DFT results

r2SCAN+rVV10 run on As2O3Te2Cl8 (space group I-4) finished: principal EFG component Vzz at As = -29.44 10²¹ V/m², arsenic quadrupole asymmetry parameter = 0.03, ⁷⁵As nuclear quadrupole resonance (NQR) frequency = 110.7 MHz, ⁷⁵As quadrupole coupling constant = 221.4 MHz
r2SCAN+rVV10 run on RhAsTe (space group P2_13) finished: principal EFG component Vzz at As = 18.45 10²¹ V/m², arsenic quadrupole asymmetry parameter = 0.00, ⁷⁵As nuclear quadrupole resonance (NQR) frequency = 69.38 MHz, ⁷⁵As quadrupole coupling constant = 138.76 MHz